Calculated properties

the Co-Pd-Ni compound CoPd2Ni in P4/mmm was studied in r²SCAN+SOC, where its total magnetization per formula unit equals 3.62 μB.
triiron aluminide in I4/mmm was studied in DFT (PBEsol), where its total magnetization per formula unit equals 5.73 μB.
L10 CoNi was studied in DFT-LDA, where its total magnetization per formula unit equals 2.31 μB.
the Hf-Zr-Cr compound HfZrCr4 in F222 was studied in DFT (r2SCAN), where its total magnetization per formula unit equals 0.00 μB.
PbFe2F6 (lead iron fluoride) in P-31m was studied in DFT (PBEsol) (remark: another spin order may be lower), where its total magnetization per formula unit equals 8.00 μB.
Within DFT (r2SCAN), Ta3MoB4 in Pmm2 is found to have a total magnetization per formula unit of 0.00 μB.
Sr2MnSbO6 in I4/m was studied in DFT (PBE), where its total magnetization per formula unit equals 0.00 μB.
germanium(II) sulfide in Cmc2_1 was studied in r²SCAN+rVV10, where its total magnetization per formula unit equals 0.00 μB.
Al2SnTe (aluminum tin telluride) in I-42d was studied in DFT (r2SCAN), where its total magnetization per formula unit equals 0.00 μB.
Within DFT (r2SCAN), La2Ti2SiO9 in C2/m is found to have a total magnetization per formula unit of 0.00 μB.
CsRh2Ge2 (cesium rhodium germanide) in I4/mmm was studied in DFT (r2SCAN), where its total magnetization per formula unit equals 0.00 μB.
Within DFT (r2SCAN), the Mn-Co-Pd-Ni compound MnCo2PdNi4 in P-4m2 (remark: another spin order may be lower) is found to have a total magnetization per formula unit of 10.42 μB.
Within DFT-LDA, NaHoO2 (sodium holmium oxide) in R-3m (remark: other calculations of this phase find no net moment) is found to have a total magnetization per formula unit of 4.0 μB.
Ag16Cd8RhSi7O32 in P1 was studied in DFT (r2SCAN) (remark: the magnetic order is undecided), where its total magnetization per formula unit equals 1.00 μB.
MnCo2Ni2 in C2/m was studied in hybrid DFT (HSE06) (remark: another spin order may be lower), where its total magnetization per formula unit equals 9.62 μB.
Within DFT (r2SCAN), Cs2OsCl2Br4 in I4/mmm (remark: another spin order may be lower) is found to have a total magnetization per formula unit of 2.00 μB.
Within DFT (PBE), BaPdTe (barium palladium telluride) in P6_3mc is found to have a total magnetization per formula unit of 0.00 μB.
HfTiMn3SiH3 in P6_3mc was studied in DFT (PBEsol), where its total magnetization per formula unit equals 0.00 μB.
Within r²SCAN+rVV10, magnesium telluride in Pnnm is found to have a total magnetization per formula unit of 0.00 μB.
Within SCAN, iron dichloride in R-3m (remark: other calculations of this phase find no net moment) is found to have a total magnetization per formula unit of 4.00 μB.
NaCoZr2F11 (sodium cobalt zirconium fluoride) in C2/m was studied in r²SCAN+U (remark: the magnetic order is undecided), where its total magnetization per formula unit equals 3.0 μB.
copper metagermanate in R3c was studied in LDA+SOC (remark: another spin order may be lower), where its total magnetization per formula unit equals 1.01 μB.
CaY4Hg2Te2 (calcium yttrium mercury telluride) in Cmce was studied in r²SCAN+rVV10, where its total magnetization per formula unit equals 0.00 μB.
Within r²SCAN+rVV10, HgCd3Te4 in I-42m is found to have a total magnetization per formula unit of 0.00 μB.